{"compound": "CoNi3Ge2", "space_group": "P4mm", "method": "PBEsol", "unit cell volume [Å³]": 70.95, "number of formula units Z": 1, "volume per atom [Å³]": 11.83}